{"compound": "Cs4PdP2Se8", "space_group": "#14", "method": "r²SCAN+rVV10 shifted to the HSE06 gap", "computed energy difference ΔE (absorption onset minus band gap) [eV]": 0.15, "E_onset (direct absorption, α = 10/μm) [eV]": 3.26, "α at 589 nm (direct transitions only) [per μm]": 0.00, "ideal solar cell efficiency for a 0.5 μm thick absorber with direct absorption only [%]": 12.1}